Simulation summary

## LiGeBO4 (I-4), electron carriers
HSE06 with spin–orbit coupling results
Seebeck coefficient at 300 K (doping 1e+18 per cm³): -422 μV/K
Seebeck coefficient at 300 K (doping 1e+19 per cm³): -230 μV/K
Seebeck coefficient at 300 K (doping 1e+20 per cm³): -78 μV/K

## Pb2TmSbO6 (R-3), holes in the valence band
HSE results
Seebeck coefficient at 300 K (doping 1e+18 per cm³): 616 μV/K
Seebeck coefficient at 300 K (doping 1e+19 per cm³): 418 μV/K
Seebeck coefficient at 300 K (doping 1e+20 per cm³): 227 μV/K
Seebeck coefficient at 300 K (doping 1e+21 per cm³): 78 μV/K

## cubic perovskite PbTiO3, holes in the valence band
r2SCAN with spin–orbit coupling results
Seebeck coefficient at 300 K (doping 1e+18 per cm³): 503 μV/K
Seebeck coefficient at 300 K (doping 1e+19 per cm³): 307 μV/K
Seebeck coefficient at 300 K (doping 1e+20 per cm³): 131 μV/K
Seebeck coefficient at 300 K (doping 1e+21 per cm³): 36 μV/K

## rhombohedral Ca3SiO5 (R3m), electrons
HSE06 with spin–orbit coupling results
Seebeck coefficient at 300 K (doping 1e+18 per cm³): -398 μV/K
Seebeck coefficient at 300 K (doping 1e+19 per cm³): -208 μV/K
Seebeck coefficient at 300 K (doping 1e+20 per cm³): -66 μV/K